First-principles data

crystal & space group & experiment & functional & m$_{spin}$(Fe) [μ_B] \\
\hline
Ca2Fe2O5 & Pnma & ordered moment = 4.5 μB (for Fe, 4.2 K) & rev-vdW-DF2 & 3.44 \\
calcite-type FeBO3 & R-3c & ordered moment = 4.7 μB (for Fe, 77 K) & r2SCAN+rVV10 & 3.93 \\